First-principles data

Q: What does r2SCAN+rVV10 give for Cl2 Cs1 (I4/mmm, No. 139)?
A: The total magnetic moment per formula unit is 0.00 μB.

Q: What does LDA+U+SOC give for SrEuAu4Sn4 (P4mm) (remark: another spin order may be lower)?
A: The magnetic moment is 7.01 μB/formula unit.

Task: estimate the r2SCAN+rVV10 result for O11 Pb9 Ti1 (P4, No. 75).
Answer: magnetic moment 0.00 μB/formula unit

Task: estimate the r2SCAN result for MoNi2Cu (Pmmn) (remark: the magnetic order is undecided).
Answer: total magnetic moment 0.46 μB/formula unit

Q: What does r2SCAN+U+rVV10 give for Ag3 Br7 Mn1 (Cm, No. 8)?
A: The total spin moment is 3.33 μB per formula unit.

Q: What does r2SCAN+rVV10 give for Ca1 Mg2 P2 (P3̄m1, No. 164)?
A: The total magnetic moment is 0.00 μB/formula unit.

Q: What does r2SCAN give for MnRu2Te (Fm-3m)?
A: The magnetic moment is 4.90 μB/formula unit.

Q: What does r2SCAN give for Au1 Co3 Zr8 (C222, No. 21)?
A: The net magnetic moment is 1.00 μB per formula unit.

Task: estimate the r2SCAN result for I1 La1 Te1 (Pmmn, No. 59).
Answer: net magnetic moment 0.00 μB/formula unit

Task: estimate the r2SCAN result for praseodymium oxysulphide (P3̄m1, No. 164) (remark: other calculations of this phase find no net moment).
Answer: magnetic moment 4.0 μB/formula unit

Task: estimate the r2SCAN+rVV10 result for Cl3 O3 Tl1 Y2 (P3̄m1, No. 164).
Answer: net magnetic moment 0.00 μB per formula unit

Q: What does r2SCAN+rVV10 give for Rb2Cu2TiSe4 (C222)?
A: The total magnetic moment is 0.00 μB per formula unit.

Task: estimate the r2SCAN result for Ag1 Sc1 Si1 (P6̄2m, No. 189).
Answer: net moment 0.00 μB per formula unit

Q: What does PBEsol+U give for Al3 Dy1 (Pm3̄m, No. 221) (remark: other calculations of this phase find no net moment)?
A: The total spin moment is 4.65 μB/formula unit.

Task: estimate the r2SCAN result for boron orthophosphate (C222₁, No. 20).
Answer: net moment 0.00 μB/formula unit

Q: What does HSE06 give for Al4 S5 Se1 (C2, No. 5)?
A: The magnetic moment is 0.00 μB per formula unit.

Q: What does r2SCAN+rVV10 give for O1 S3 Si2 (P4̄n2, No. 118)?
A: The magnetic moment is 0.00 μB/formula unit.

Task: estimate the rVV10 result for Co1 Fe2 Ni1 (Fm3̄m, No. 225).
Answer: magnetic moment 7.70 μB/formula unit

Q: What does r2SCAN give for Co2 N3 Nb1 Sr1 (Cmc2₁, No. 36)?
A: The net moment per formula unit is 0.00 μB.

Q: What does HSEsol give for Ag1 Nd1 Te2 (P3̄m1, No. 164) (remark: 4f moments left out)?
A: The total magnetic moment is 0.00 μB per formula unit.

Task: estimate the r2SCAN result for Ga4 Zr5 (P6₃/mcm, No. 193).
Answer: net magnetic moment 0.00 μB per formula unit

Q: What does r2SCAN+U+rVV10 give for Br4 Li1 Mn1 (P1̄, No. 2)?
A: The magnetic moment per formula unit is 0.00 μB.

Q: What does HSE06 give for Co1 Fe1 Ni14 (Amm2, No. 38) (remark: another spin order may be lower)?
A: The magnetic moment is 16.71 μB/formula unit.

Task: estimate the r2SCAN result for Fe3 Ge4 Ni24 Sb1 (Pm3̄m, No. 221).
Answer: net moment 19.22 μB per formula unit